First-principles data

In3Te4 in R-3m / r2SCAN / hyperbolic bandwidth: 0.27 eV / chroma √(a*² + b*²): 5 / CIE 1976 lightness (L*): 73 / CIELAB red–green component: 1 / b* value: -5 / minimum principal-axis plasma energy ħω_p,min: 1.95 eV